Simulation summary

SrCo$_2$ThO$_6$ (strontium cobalt thorium oxide) in #1 by r2SCAN → unit-cell volume 112.7 Å³, number of formula units Z 1
ErZr$_3$Ir$_2$ intermetallic in #227 by r2SCAN → unit cell volume (96 atoms) 2031 Å³